First-principles data

1. chalcopyrite GaCuSe2: DFT-HSE06 volume of the conventional unit cell 354.6 Å³, number of atoms in the cell 16, volume per atom 22.16 Å³
2. MgCdMo2O8 (space group P2): DFT-PBEsol unit cell volume 139.9 Å³, number of formula units Z 1, volume per atom 11.66 Å³
3. Ru4W3Ta2 (space group P-3m1): AM05 unit-cell volume 136.1 Å³, number of formula units Z 1
4. ScTiRuFe (space group F-43m): DFT-r2SCAN (remark: doubtful) unit cell volume (Z = 4) 238.0 Å³
5. YLa2B3O9 (space group C2/c): DFT-r2SCAN unit cell volume 722.4 Å³, number of atoms in the cell 60, volume per atom 12.04 Å³
6. Al4Ga4Ca3 (space group Immm): DFT-r2SCAN cell volume (22 atoms) 455.0 Å³
7. Al3La4O10 (space group I4/mmm): DFT-PBEsol volume of the conventional unit cell (34 atoms) 390.3 Å³
8. MgBa2S2I2 (space group I4/mmm): DFT-PBEsol conventional cell volume (Z = 2) 429.1 Å³
9. PtBi2Te (space group Pnma): r2SCAN+rVV10 volume of the unit cell (Z = 4) 426.6 Å³
10. ZrIr2 (space group Fd-3m): DFT-r2SCAN volume of the conventional unit cell (24 atoms) 402.7 Å³
11. Mo4W2NbTa2 (space group C2/m): PET-OMAD-S (machine-learned potential) cell volume V 289.7 Å³, number of atoms in the cell 18
12. AuYBaSe3 (space group Cmcm): r2SCAN+rVV10 volume of the conventional unit cell (Z = 4) 633.6 Å³